PBEsol+DMFT gives triclinic Zr2TiHfO2 (space group P1, triclinic) a Sommerfeld coefficient γ of 4.884 mJ/(mol K²). PBEsol+DMFT predicts that monoclinic NbTaCr2C4 (space group P2/m, monoclinic) has a Sommerfeld coefficient γ of 55.488 mJ/(mol K²). PBEsol+DMFT predicts that TiFe6Ge4Si2 (space group P6/mmm) (+1.5% uniaxial strain along [1-100]) has a Sommerfeld coefficient γ of 144.8 mJ/(mol K²). PBEsol+DMFT predicts that orthorhombic WVB4 (space group Pmmm, orthorhombic) has a Sommerfeld coefficient γ of 7.872 mJ/(mol K²). PBEsol+DMFT predicts that PdAgO2 (space group Pmmm) (-2% biaxial strain in the (001) plane) has a Sommerfeld coefficient γ of 5.544 mJ/(mol K²). PBEsol+DMFT predicts that a (110)-oriented slab of V2Ti (approximately 9 Å thick, with Hf on the outermost Ti sites) has a Sommerfeld coefficient γ of 12.327 mJ/(mol K²). PBEsol+DMFT gives tetragonal GeNi6Ga (space group P4/mmm, tetragonal) a Sommerfeld coefficient γ of 33.384 mJ/(mol K²). PBEsol+DMFT gives orthorhombic In2TeMoO8 (space group Cmmm, orthorhombic) a Sommerfeld coefficient γ of 13.31 mJ/(mol K²). PBEsol+DMFT gives orthorhombic FeReB2 (space group Amm2, orthorhombic) (in the unit cell of MnFeB2) a Sommerfeld coefficient γ of 15.240 mJ/(mol K²). PBEsol+DMFT gives the (110) surface of Y2RuCo (space group Fm-3m) (7.1 Å film) a Sommerfeld coefficient γ of 32.296 mJ/(mol K²). PBEsol+DMFT gives orthorhombic SnNiCuAg (space group Pmmm, orthorhombic) (in the unit cell of AgCuPdSn) a Sommerfeld coefficient γ of 6.324 mJ/(mol K²). PBEsol+DMFT gives rhombohedral SnGaPd (space group R3m, rhombohedral) a Sommerfeld coefficient γ of 2.724 mJ/(mol K²). PBEsol+DMFT predicts that orthorhombic PtTiZr (space group Imma, orthorhombic) has a Sommerfeld coefficient γ of 7.089 mJ/(mol K²). PBEsol+DMFT predicts that cubic Ti2MgO4 (space group Fd-3m, cubic) has a Sommerfeld coefficient γ of 23.513 mJ/(mol K²). PBEsol+DMFT predicts that hexagonal In3RhIr2Ti3 (space group P-62m, hexagonal) has a Sommerfeld coefficient γ of 9.504 mJ/(mol K²). PBEsol+DMFT predicts that rhombohedral Al2NiSr (11-20) (space group R3m, rhombohedral) (film 4.2 angstroms in thickness) has a Sommerfeld coefficient γ of 8.372 mJ/(mol K²). In the lab, unstrained CoSi (P213) shows a Sommerfeld coefficient of 1.3 mJ/(mol K²). PBEsol+DMFT gives CsCl-type cobalt monosilicide (CoSi) (space group Pm-3m, cubic) ([001] axis strained uniaxially by -0.5%) a Sommerfeld coefficient γ of 6.598 mJ/(mol K²). PBEsol+DMFT gives RhZnSn (space group F-43m) (on the lattice of AgZnSn) a Sommerfeld coefficient γ of 4.305 mJ/(mol K²). PBEsol+DMFT predicts that rhombohedral Pd2LaSi (space group R-3m, rhombohedral) (in the unit cell of LaPd2Ga) has a Sommerfeld coefficient γ of 6.284 mJ/(mol K²). PBEsol+DMFT gives trigonal Ru2SrO6 (space group P-31m, trigonal) a Sommerfeld coefficient γ of 9.783 mJ/(mol K²). PBEsol+DMFT gives orthorhombic CoIr2Y2 (space group Immm, orthorhombic) a Sommerfeld coefficient γ of 48.100 mJ/(mol K²). PBEsol+DMFT gives TaNbAl6 (space group P4/mmm) a Sommerfeld coefficient γ of 15.848 mJ/(mol K²). PBEsol+DMFT gives the (11-20) surface of MoAs (space group P-6m2) (5.0 Å film) a Sommerfeld coefficient γ of 1.846 mJ/(mol K²). PBEsol+DMFT gives CuNiIn3 (space group P3m1) a Sommerfeld coefficient γ of 2.845 mJ/(mol K²).